Simulation summary

| Compound | Theory | Remark | Result |
|---|---|---|---|
| Ni(001) on orthorhombic perovskite-structured YAlO<sub>3</sub>(001) | r2SCAN+rVV10 with HSE06 band edges | - | electron barrier 3.37 eV |
| tetragonal MoO<sub>2</sub>(001) on defect chalcopyrite ZnAl<sub>2</sub>Se<sub>4</sub>(100) | r2SCAN+rVV10 with HSE06 band edges | this method failed a lab check: a barrier's change between two metals on one substrate | electron barrier 0.260 eV; hole barrier 2.97 eV |
| Ru(0001) on zircon-structured ZrSiO<sub>4</sub>(100) | r2SCAN+rVV10 with HSE06 band edges | - | electron barrier 2.31 eV |
| monoclinic CuAl(001) on orthorhombic In<sub>4</sub>Se<sub>3</sub>(010) | r2SCAN+rVV10 with HSE06 band edges | this method failed a lab check: a barrier's change between two metals on one substrate | electron barrier 0.14 eV; hole barrier 0.48 eV |
| orthorhombic CuTe(001) on hexagonal BN(0001) | r2SCAN+rVV10 with HSE06 band edges | this method failed a lab check: a barrier's change between two metals on one substrate | electron barrier 3.41 eV; hole barrier 2.10 eV |
| hcp Er(0001) on tetragonal SnO<sub>2</sub>(100) | r2SCAN+rVV10 with HSE06 band edges | this method failed a lab check: a barrier's change between two metals on one substrate; 4f levels left out | electron barrier -0.73 eV; hole barrier 3.58 eV |
| Fm-3m TiC(100) on R-3m CaCN2(01-12) | r2SCAN+rVV10 with HSE06 band edges | this method failed a lab check: a barrier's change between two metals on one substrate | electron barrier 2.92 eV; hole barrier 1.94 eV |
| RhSi on Si(001), with segregated Cl | r2SCAN with HSE06 band edges | this method failed its lab check | electron barrier 0.63 eV; hole barrier 0.48 eV |
| Mo on InGaAs2(110) | r2SCAN with HSE06 band edges | this method failed a lab check: a barrier's change between two contacts on one III–V crystal; this method failed a lab check: a barrier's change between two nitrides or other such compounds on Si or Ge | electron barrier -0.216 eV; hole barrier 0.735 eV |
| Ir(001) on Hf-terminated orthorhombic perovskite-structured SrHfO<sub>3</sub>(101) | r2SCAN+rVV10 with HSE06 band edges | - | electron barrier 3.13 eV |
| hexagonal Tb(0001) on C-type Pr<sub>2</sub>O<sub>3</sub>(110), coincidence cell 2 | r2SCAN+rVV10 with HSE06 band edges | this method failed a lab check: a barrier's change between two metals on one substrate; 4f levels left out | electron barrier 0.754 eV; hole barrier 4.29 eV |
| ScGa deposited on diamond(100) | r2SCAN with HSE06 band edges | this method failed its lab check | electron barrier 3.96 eV; hole barrier 1.34 eV |